Calculated properties

MoNi2Pt6 in #12 by DFT (r2SCAN) -> volume of the conventional unit cell 256.5 Å³, number of formula units Z 2
K4NaBi11Fe12O38 in #216 by HSE06+D3 -> volume of the conventional unit cell 3767 Å³, number of formula units Z 4
CaZrO3 in P3m1 by DFT (PBE) -> volume of the conventional unit cell (Z = 1) 64.30 Å³, volume per atom 12.86 Å³
Cr3MoSe6 in R-3 by DFT (r2SCAN) -> volume of the conventional unit cell (hexagonal axes) 612.9 Å³, number of formula units Z 3